Q: What does r2SCAN meta-GGA give for the (001) surface of CsNaMoO4·2H2O in P212121 (ending in O over O and H)?
A: The surface energy per unit area is 0.3 J/m^2.

Task: estimate the MS0 result for a (110) slab of Ca2Au3Al4Si2 in Cmmm (12.2 Å thick layer) (remark: doubtful: it includes the strain energy of another functional's geometry).
Answer: surface energy per unit area 1.1 J/m^2

Q: What does r2SCAN meta-GGA give for a (041) slab of Ca2NiPd2 in Cmce (NSP calculation)?
A: The surface energy per unit area is 1.1 J/m^2.

Q: What does r2SCAN meta-GGA give for a (11-23) slab of Nb3N2 in R-3c?
A: The surface energy per unit area is 2.2 J/m^2.

Task: estimate the r2SCAN+U result for the (01-1) surface of SrNi2(PO4)2 in P-1 (ending in O over O and O).
Answer: surface energy per unit area 0.6 J/m^2

Q: What does r2SCAN+U give for a (31-1) slab of Ni2Mn3O8 in C2/m (O termination above MnO2)?
A: The surface energy per unit area is 1.2 J/m^2.